When YS2 [P21/c] is calculated with DFT (r2SCAN), the total magnetic moment is 0.00 μB per formula unit. When CuBe2GaSe4 [I-4] is calculated with r2SCAN+rVV10, the total magnetic moment is 0.00 μB per formula unit. When MnRuGe [P63/mmc] is calculated with DFT (r2SCAN) (remark: another spin order may be lower), the total magnetic moment is 3.59 μB per formula unit. We ran DFT (r2SCAN) on MgMoF6 [R-3] and found that its total magnetic moment is 2.0 μB per formula unit. We ran DFT (r2SCAN) on Fe2O3 [Ia-3] (remark: other calculations of this phase find no net moment) and found that its total magnetic moment is 10.0 μB per formula unit. When IrMn [Cmmm] is calculated with DFT (PBEsol) (remark: not the ground state), the total magnetic moment is 3.41 μB per formula unit. When Ti2Nb10InSn3 [Pmmm] is calculated with DFT (r2SCAN), the total magnetic moment is 0.00 μB per formula unit. We ran r2SCAN+rVV10 on AcTh2PS4 [I4/mcm] and found that its total magnetic moment is 0.00 μB per formula unit. When La3Ge3I2 [C2/m] is calculated with r2SCAN+rVV10, the total magnetic moment is 0.00 μB per formula unit. We ran r2SCAN+rVV10 on In2AlAsP2 [P21] and found that its total magnetic moment is 0.00 μB per formula unit. We ran DFT (r2SCAN) on Tl3Hg2F7 [I4/mmm] and found that its total magnetic moment is 0.00 μB per formula unit. We ran r2SCANh on Ba2CaPoO6 [Fm-3m] and found that its total magnetic moment is 0.00 μB per formula unit.